Crystal; Space group; System; Theory; Result
SrMnZnAs; P4/nmm; on the lattice of SrMnZnP; PBEsol+DMFT; "long-time d-shell moment in the paramagnet (maximum over sites) 2.126 μ_B; maximum equal-time d-shell moment 2.727 μ_B"
AgMn2Pd9; P4/mmm, no. 123; -; PBEsol+DMFT; "long-time d-shell moment in the paramagnet (maximum over sites) 4.112 μ_B; maximum equal-time d-shell moment 4.189 μ_B"
Au2CoInSn; P3m1, no. 156; -; PBEsol+DMFT; "long-time d-shell moment in the paramagnet (maximum over sites) 0.620 μ_B; maximum equal-time d-shell moment 1.493 μ_B; m*/m_band 1.781"
MoS3SeTa; P3m1, no. 156; Bi substituting for Se (Bi(Se)) (next to 3 Ta), substitution level 1/6; PBEsol+DMFT; "long-time d-shell moment in the paramagnet (maximum over sites) 0.028 μ_B; maximum equal-time d-shell moment 1.745 μ_B"
TaCo2B4; Immm; -; PBEsol+DMFT; "long-time d-shell moment in the paramagnet (maximum over sites) 0.109 μ_B; maximum equal-time d-shell moment 1.414 μ_B; m*/m_band 1.227"
InMgNi2; P4/mmm, no. 123; -; PBEsol+DMFT; "long-time d-shell moment in the paramagnet (maximum over sites) 0.071 μ_B; maximum equal-time d-shell moment 0.908 μ_B; m*/m_band 1.293"
Sc2RhZn3; R-3m; -; PBEsol+DMFT; "long-time d-shell moment in the paramagnet (maximum over sites) 0.052 μ_B; maximum equal-time d-shell moment 1.117 μ_B; m*/m_band 1.024"
CrN6Ti3Zr2; P-1, no. 2; Sc substituting for Zr (Sc(Zr)), substitution level 1/4; PBEsol+DMFT; "long-time d-shell moment in the paramagnet (maximum over sites) 2.121 μ_B; maximum equal-time d-shell moment 2.581 μ_B"